When FeScF6 (space group R-3) is calculated with r²SCAN+U, the Fe-projected mean phonon frequency is 284 cm^-1, the Sc-projected mean phonon frequency is 308 cm^-1 and the F-projected mean phonon frequency is 285 cm^-1. We ran r2SCAN on PdCrO4 (space group Cmmm, no. 65) and found that its Pd-projected mean phonon frequency is 271 cm^-1, its Cr-projected mean phonon frequency is 295 cm^-1 and its O-projected mean phonon frequency is 482 cm^-1.